DFT results

With DFT-LDA, we obtain for monoclinic FePS$_4$ [C2/m, No. 12] (on the lattice of FePSe4) a theoretical energy gap of 0.00 eV.
Calculations on trigonal Rb$_2$NaRhCl$_6$ [P$\bar{3}$m1, No. 164] (at 300 K) with r2SCAN+rVV10 yield a phonon thermal conductivity (κ$_{ph}$) of 0.79 W/mK, an isotopically pure lattice thermal conductivity of 0.80 W/mK, a lattice thermal conductivity at a grain size of 100 nm of 0.69 W/mK, a lattice thermal diffusivity α$_L$ of 0.55 mm²/s, a C$_V$ per unit volume of 1.45 MJ/(m³ K) and an anharmonic phonon line width in % of frequency (heat-capacity-weighted average) of 5.7.
With r2SCAN+rVV10 with HSE06 band edges, we obtain for the $\mathrm{Se_{As}}$ defect in monoclinic Ba$_2$GeAs$_2$ [P2$_1$/c, No. 14] (site 4e at 0.24 0.6 0.66) (remark: further charges may be stable) a transition level ε(-/+) measured from the VBM of 0.66 eV and a transition level ε(-/+) measured down from the CBM of 0.25 eV.
Calculations on monoclinic Ba$_2$SrAl$_6$Si$_2$O$_{16}$ [C2, No. 5] with r2SCAN meta-GGA yield a V/N of 14.6 Å^3/atom.
With r2SCAN meta-GGA, we obtain for trigonal BaHoIO$_6$ [P312, No. 149] a shortest I–O bond length of 1.89 Å, a shortest Ho–O bond length of 2.25 Å and a shortest Ba–O bond length of 2.72 Å.
With r2SCAN meta-GGA, we obtain for tetragonal TaCuAg2Te4 [P-42m, No. 111] (at 3 GPa) a volume strain ε$_V$ of -9.507 %.
With r2SCAN+D3(BJ), we obtain for delafossite YCuO$_2$ [R$\bar{3}$m, No. 166] (-1% uniaxial strain along [11-20]) a static ε$_r$ of 10.1.
With HSE06 hybrid DFT, we obtain for the (100) surface of Rb3MnH5 [I4/mcm] (ending in Rb over 2 H, from the bulk band edges) an E$_{vac}$ − E$_{CBM}$ of 0.13 eV.